Simulation summary

Ca2Au3GaAl4 (P-4m2, #115) / r2SCAN / Vzz(Ca) 1.39 ×10²¹ V/m² / Ca-site field-gradient asymmetry parameter 0.27 / absolute value of the nuclear quadrupole coupling constant of calcium 1.37 MHz / highest Ca NQR frequency 0.292 MHz / Vzz(Ga) -6.56 ×10²¹ V/m² / Ga-site field-gradient asymmetry parameter 0.00